Simulation summary

Within HSE06+SOC, holes in Cu3VTe3Se [R3m] is found to have a highest power factor over relaxation time (300 K) of 6.6 ×10¹⁰ W/(m K² s), a highest power factor over relaxation time (600 K) of 20 ×10¹⁰ W/(m K² s) and a highest power factor over relaxation time (900 K) of 33 ×10¹⁰ W/(m K² s).
Within r2SCAN, monoclinic LiGdC2O6 [C2/c, No. 15] is found to have an energy above hull of 0.0 meV/atom, a cohesive energy of 6.08 eV/atom and a density of 4.50 g/cm³.
Within r2SCAN, ZrPd9Te2 [P4/mmm] is found to have a states at the Fermi level of 0.56 per eV per atom.
Within r2SCAN+U, tetragonal Np2Al2O5 [P4/mmm, No. 123] is found to have a field gradient Vzz (Al) of 0.42 ×10²¹ V/m², a field gradient's asymmetry (Al) of 0.81, a quadrupole coupling size (Al) of 1.48 MHz and a highest NQR line (Al) of 0.403 MHz.
Within r2SCAN, cubic ReYbBa2O6 [Fm-3m, No. 225] is found to have a unscreened plasma energy of free electrons of 1.61 eV, a lowest plasmon of 1.13 eV, a width of clear window above plasmon of 0.00 eV, a sunlight absorbed by an opaque piece of 81 %, a daylight through a 10 nm film of 93 % and a mean interband ε2 from 800 to 2500 nm of 4.3.
NaLi4Pa3Se8 [R-3m] was studied in r2SCAN, where its mean Bader charge (Na) equals 0.85 e, its mean Bader charge (Li) equals 0.91 e, its mean Bader charge (Pa) equals 2.01 e and its mean Bader charge (Se) equals -1.32 e.
Sc3NiCu2 [Cmmm] (+1.5% biaxial strain in the (001) plane) was studied in PBEsol, where its lowest optical phonon at the zone centre (negative if imaginary) equals 41.26 cm⁻¹.
Hf8Mo [I4/mmm] was studied in r2SCAN, where its density of states within about 0.2 eV of the Fermi level equals 1.462 states/eV per atom.